Formula; Symmetry; System; Method; Remark; CBM effective mass [m0]
Ba1 Ca1 O4 Si1; P2₁/m; -; r2SCAN; -; 0.61
Co1 Ir1 O6 Sr3; C2/c; -; r²SCAN+U; -; 22.00
Cr1 Li1 O6 Y2; P2₁/c; -; r²SCAN+U; -; 3.90
As1 Ba1 Na3 Sb2 Sr2; Amm2; -; r²SCAN+rVV10; -; 0.40
Mg2AlGa3O8; Cm; -; PBEsol; -; 0.29
Cl8 Li2 Np1 Sr1; P2/m; -; r²SCAN+rVV10; -; 21.00
As4 Cd2 Ge1 Si1; I-4; -; LDA; doubtful: the gap is so narrow that the bands may be inverted; 0.02
Cu2 Hg1 S1 Si1 Te3; Cm; -; HSE06 with spin-orbit coupling where it matters, over all directions; -; 0.21
C1 Cl2 Lu2; R-3m; at a pressure of 3 GPa; HSE06+D3; -; 0.51
CsIrS2; R3m; -; TASK; -; 0.57
Br6 Cd1 Pa1; C2/m; -; r²SCAN+rVV10; -; 1.90
KAlSe2O8; C2/m; -; r2SCAN; -; 0.60